Lu2TiO5 (Ama2) | HSE06 | magnetization M: 0.0 μB/atom
Sc-Co-Ag compound Sc3CoAg2 (P4/mmm), +1.5% (001) biaxial strain | PBEsol+SOC | magnetization M: 0.1 μB/atom
KCuCl2F (I4/mcm) | r²SCAN+U | magnetization M: 0.0 μB/atom
Mg3Zr2Bi3 (P63/mcm) | r²SCAN+rVV10 | magnetization M: 0.0 μB/atom